Calculated properties

Formula; Symmetry; Functional; Result; experiment
Sr2NbO3N; Cmcm; r²SCAN; "electron mass (along c) 0.16 m_e; electron mass (along b) 0.29 m_e"; -
SiC; Imm2; WC; calculated smallest direct gap 1.551 eV; SiC (3C, F-43m): smallest direct gap 6.0 eV (298 K)